First-principles data

- Zn$_{2}$HgSe$_{3}$ (Cc), point defect V$_{Se}$, 4a site at x = 0.14, y = 0.09, z = 0.4, growth conditions giving the lowest defect formation energy: r2SCAN+rVV10 with HSE06 band edges defect formation energy E^f for a mid-gap Fermi level 1.58 eV
- KBaYSi2O7 (P21/c), Ba on K's site, in the growth that favours it most: r2SCAN with HSE06 band edges (remark: further charges may be stable) defect formation energy E^f for a mid-gap Fermi level -0.95 eV
- gallium(III) sulfide (Imm2), point defect Zn$_{Ga}$, in the growth environment that most promotes this defect: r2SCAN with HSE06 band edges (remark: further charges may be stable) defect formation energy E^f for a mid-gap Fermi level 0.17 eV
- chalcopyrite zinc germanium arsenide (I-42d), point defect Tm$_{Zn}$, in the growth environment that most promotes this defect: r2SCAN with HSE06 band edges (remark: further charges may be stable) defect formation energy E^f for a mid-gap Fermi level 2.32 eV